Calculated properties

Crystal  Symmetry  System  Functional  Remark  Result
KO$_3$  I4/mcm  -  r²SCAN  -  K root mean square displacement (1D RMSD) at 0 K 0.066 Å; O root mean square displacement (1D RMSD) at 0 K 0.084 Å
half-Heusler NbCoSb  -  -  r²SCAN  -  small-sphere absorption in water over the 400–700 nm range 7.4 μm²/μm³; small-sphere absorption in water over the 700–1350 nm range 2.4 μm²/μm³
C$_7$H$_4$N$_3$OTl  P-1  -  r²SCAN+rVV10  -  E above hull 366 meV/atom; atomisation energy per atom 5.11 eV per atom; theoretical density 3.13 g/cm3; ΔH$_f$ (incl. SOC) 0.083 eV per atom
Au$_5$Bi$_6$  C2/m  -  r²SCAN+rVV10  -  Fermi-level density of states 0.39 per eV per atom
La$_2$SeSF$_2$  P4mm  calculated at 600 K  r²SCAN  -  κ$_L$ ∥ a (within one 100 nm grain) 1.6 W/(m·K); lattice thermal conductivity along the b axis within a single 100 nm grain 1.6 W/(m·K); intragrain lattice thermal conductivity along c for a grain size of 100 nm 1.3 W/(m·K)
Rb2(SH)Br  P21/m  -  r²SCAN+rVV10  -  V$_{zz}$ at the H nucleus 2.29 ×10²¹ V/m²; quadrupole asymmetry parameter for hydrogen 0.01; unsigned quadrupole coupling constant (QCC) of H 0.158 MHz; highest pure quadrupole resonance frequency of hydrogen 0.119 MHz; V$_{zz}$ at the S nucleus 20.1 ×10²¹ V/m²; quadrupole asymmetry parameter for sulfur 0.02
Rb3Pb2CeSe6  C2/m  -  r²SCAN+rVV10  -  heat of formation -1.25 eV per atom
Sm$_2$(SeO$_3$)$_3$  P-1  -  r²SCAN  4f levels left out  E above hull 0.0 meV/atom; theoretical density 5.34 g/cm3